First-principles data

hexagonal Si₃N₄(112̄0) covered by NbO₂(100) was studied in r2SCAN+rVV10, where its work per unit area to separate the interface into two free surfaces equals 2.64 J/m2, its minimum distance across the interface d_min equals 1.59 Å and its potential step due to the interface dipole equals -1.54 eV.
AgBe₂Cl₆ (C2/c, #15) was studied in r²SCAN, where its mean atomic volume equals 21.6 A^3/atom.
beta-MoNi₄ was studied in RPA@r2SCAN, where its enthalpy of formation equals -0.02 eV per atom.
a-C-Si-N-B (25 at.% Si, 10 at.% N and 6 at.% B, balance C, mass density 3.062 g cm⁻³) was studied in r2SCAN+rVV10 (remark: a learned potential made the glass), where its Young modulus equals 356 GPa, its mean coordination number ⟨r⟩ equals 3.71, its mean bond length equals 1.702 Å, its formation energy equals 0.225 eV per atom and its pressure (p) equals 8.8 GPa.
Cu₄Zn₃ (I4/mmm, #139) was studied in r²SCAN, where its mean atomic volume equals 12.4 A^3/atom.
Within SevenNet-l3i5 (machine-learned potential), VTaMoRu (P4mm, #99) is found to have a frequency of the lowest Γ-point optical mode (negative values denote imaginary frequencies) of 98.70 cm⁻¹.
A Ta-on-Y antisite (TaY) in fergusonite YTaO₄ (C2/c, #15) was studied in r2SCAN with HSE06 band edges, where its charge-state transition level (2+/+) referenced to the VBM equals 3.98 eV, its charge-state transition level (2+/+) under the CBM equals 1.73 eV, its charge-state transition level (+/0) referenced to the VBM equals 5.00 eV, its charge-state transition level (+/0) under the CBM equals 0.72 eV, its charge-state transition level (0/-) referenced to the VBM equals 5.07 eV and its charge-state transition level (0/-) under the CBM equals 0.64 eV.
Within SOGGA11-X, CCl2F3I (Cmce) (-1.2% uniaxial strain along [001]) is found to have a computed smallest valence-to-conduction band gap at the same k-point of 5.372 eV.
Within r2SCAN+rVV10 with HSE06 band edges, a H vacancy (VH) in C₁₂H₁₂CdCl₂N₂O₂ (P1̄, #2) (crystallographic site 2i, (x, y, z) = (0.08, 0.91, 0.7)) is found to have a zero-phonon line for hole capture in charge state 0 of 2.09 eV.
Within r²SCAN, YCu9Sn2 (P4/mbm) is found to have a mean atomic volume of 14.5 A^3/atom.
Within r2SCAN+rVV10 shifted to the HSE06 gap, Rb₃CaGe₂Cl₉ (P3̄m1, #164) is found to have a zero-frequency electronic refractive index of 1.92, an electronic dielectric constant of 3.68, a refractive index n (λ = 589 nm) of 2.01, a long-wavelength birefringence of 0.009, a birefringence value (Δn) at λ = 589 nm of 0.014 and an Abbe number (νd) of 12.
Within r²SCAN, Mg₄LaY (F4̄3m, #216) (-1.5% (110) biaxial strain) is found to have a frequency of the lowest Γ-point optical mode (negative values denote imaginary frequencies) of 74.68 cm⁻¹.
YTaSi (P4/nmm, #129) was studied in r²SCAN, where its Bader partial charge averaged over Y sites equals 1.51 e, its Bader partial charge averaged over Ta sites equals 0.42 e and its Bader partial charge averaged over Si sites equals -1.93 e.
BaSr₂Zn₄ (Immm, #71) was studied in r²SCAN, where its barium electric field gradient (Vzz) equals -6.18 ×10²¹ V/m², its (Vxx − Vyy)/Vzz at the Ba site equals 0.31, its magnitude of e²qQ/h at the Ba site equals 35.2 MHz, its highest nuclear quadrupole resonance frequency of barium equals 17.9 MHz, its strontium electric field gradient (Vzz) equals -1.62 ×10²¹ V/m² and its (Vxx − Vyy)/Vzz at the Sr site equals 0.07.
Within r2SCAN+U, Ni5O8 (R-3m) is found to have an ω_max of 678 cm⁻¹, a maximum longitudinal phonon frequency at the Gamma point of 671 cm⁻¹, a DOS-weighted average phonon frequency ωav of 435 cm⁻¹, a θD (from mean phonon frequency) of 834 K, a largest gap in the phonon spectrum of 0 cm⁻¹ and a ZPE of 80.8 meV/atom.
Si₃Ge₂Sn (Imm2, #44) was studied in LDA (remark: without LO-TO splitting), where its highest optical phonon frequency at Γ equals 464 cm⁻¹.